DFT results

Free carriers (electrons) in titanite-type CaGe₂O₅ (space group C2/c) was studied in HSE06 with spin–orbit coupling, where its maximum power factor per unit relaxation time (PF/τ) at 300 K equals 2.5 ×10¹⁰ W/(m K² s), its maximum power factor per unit relaxation time (PF/τ) at 600 K equals 6.8 ×10¹⁰ W/(m K² s) and its maximum power factor per unit relaxation time (PF/τ) at 900 K equals 12 ×10¹⁰ W/(m K² s).
P-type conduction in Bi₃GaO₆ (space group Cmc2₁) was studied in r²SCAN with spin–orbit coupling, where its maximum power factor per unit relaxation time (PF/τ) at 300 K equals 13 ×10¹⁰ W/(m K² s), its maximum power factor per unit relaxation time (PF/τ) at 600 K equals 22 ×10¹⁰ W/(m K² s) and its maximum power factor per unit relaxation time (PF/τ) at 900 K equals 24 ×10¹⁰ W/(m K² s).
Within r²SCAN with spin–orbit coupling, free carriers (electrons) in LaNb₃O₉ (space group P2₁/m) is found to have a maximum power factor per unit relaxation time (PF/τ) at 300 K of 14 ×10¹⁰ W/(m K² s), a maximum power factor per unit relaxation time (PF/τ) at 600 K of 33 ×10¹⁰ W/(m K² s) and a maximum power factor per unit relaxation time (PF/τ) at 900 K of 47 ×10¹⁰ W/(m K² s).
Within r²SCAN with spin–orbit coupling, free carriers (electrons) in Hf₂Se₃S₃ (space group Pm) (remark: The undoped crystal's own electrons and holes change the coefficient by 10 μV/K or more up to 10¹⁹ per cm³ at 900 K, and the second set's often at heavier doping and lower temperature too. Those values hang on the gap, and on giving electrons and holes the same relaxation time. r2SCAN usually makes a gap too narrow. HSE06 gives these bands a gap of 1.21 eV) is found to have a maximum power factor per unit relaxation time (PF/τ) at 300 K of 26 ×10¹⁰ W/(m K² s), a maximum power factor per unit relaxation time (PF/τ) at 600 K of 60 ×10¹⁰ W/(m K² s) and a maximum power factor per unit relaxation time (PF/τ) at 900 K of 88 ×10¹⁰ W/(m K² s).
Within HSE06 with spin–orbit coupling, p-type conduction in cesium bismuth bromide (Cs₃Bi₂Br₉) (space group P3̄m1) is found to have a maximum power factor per unit relaxation time (PF/τ) at 300 K of 9.4 ×10¹⁰ W/(m K² s), a maximum power factor per unit relaxation time (PF/τ) at 600 K of 16 ×10¹⁰ W/(m K² s) and a maximum power factor per unit relaxation time (PF/τ) at 900 K of 17 ×10¹⁰ W/(m K² s).
Within r²SCAN with spin–orbit coupling, free carriers (electrons) in BaZrV₂O₈ (space group P3̄m1) is found to have a maximum power factor per unit relaxation time (PF/τ) at 300 K of 9.9 ×10¹⁰ W/(m K² s), a maximum power factor per unit relaxation time (PF/τ) at 600 K of 24 ×10¹⁰ W/(m K² s) and a maximum power factor per unit relaxation time (PF/τ) at 900 K of 33 ×10¹⁰ W/(m K² s).
Within HSE06 with spin–orbit coupling, p-type conduction in C₆H₁₅NO₈ (space group P2₁) (remark: The holes are so heavy that they may hop rather than move in bands, which the calculation assumes) is found to have a maximum power factor per unit relaxation time (PF/τ) at 300 K of 9.8 ×10¹⁰ W/(m K² s), a maximum power factor per unit relaxation time (PF/τ) at 600 K of 7.8 ×10¹⁰ W/(m K² s) and a maximum power factor per unit relaxation time (PF/τ) at 900 K of 6.6 ×10¹⁰ W/(m K² s).
Within r²SCAN with spin–orbit coupling, holes in ZnIn2TeSe3 (space group P1) is found to have a maximum S²σ/τ at 300 K for abs(S) ≥ 100 μV/K of 4.7 ×10¹⁰ W/(m K² s) and a maximum S²σ/τ at 600 K for abs(S) ≥ 100 μV/K of 19 ×10¹⁰ W/(m K² s).
P-type conduction in AgMg₂GaSe₄ (space group I4̄2m) was studied in r²SCAN with spin–orbit coupling, where its maximum power factor per unit relaxation time (PF/τ) at 300 K equals 20 ×10¹⁰ W/(m K² s), its maximum power factor per unit relaxation time (PF/τ) at 600 K equals 30 ×10¹⁰ W/(m K² s) and its maximum power factor per unit relaxation time (PF/τ) at 900 K equals 35 ×10¹⁰ W/(m K² s).
Free carriers (electrons) in beta-zirconium nitride iodide was studied in HSE06 with spin–orbit coupling, where its maximum power factor per unit relaxation time (PF/τ) at 300 K equals 12 ×10¹⁰ W/(m K² s), its maximum power factor per unit relaxation time (PF/τ) at 600 K equals 23 ×10¹⁰ W/(m K² s) and its maximum power factor per unit relaxation time (PF/τ) at 900 K equals 35 ×10¹⁰ W/(m K² s).
Within r²SCAN with spin–orbit coupling, p-type conduction in sodium yttrium sulfide (NaYS₂) (space group R3̄m) is found to have a maximum power factor per unit relaxation time (PF/τ) at 300 K of 16 ×10¹⁰ W/(m K² s), a maximum power factor per unit relaxation time (PF/τ) at 600 K of 43 ×10¹⁰ W/(m K² s) and a maximum power factor per unit relaxation time (PF/τ) at 900 K of 64 ×10¹⁰ W/(m K² s).
Free carriers (electrons) in SrBi₂B₄O₁₀ (space group P1̄) was studied in HSE06 with spin–orbit coupling (remark: The electrons are so heavy that they may hop rather than move in bands, which the calculation assumes), where its maximum power factor per unit relaxation time (PF/τ) at 300 K equals 4.0 ×10¹⁰ W/(m K² s), its maximum power factor per unit relaxation time (PF/τ) at 600 K equals 3.2 ×10¹⁰ W/(m K² s) and its maximum power factor per unit relaxation time (PF/τ) at 900 K equals 3.0 ×10¹⁰ W/(m K² s).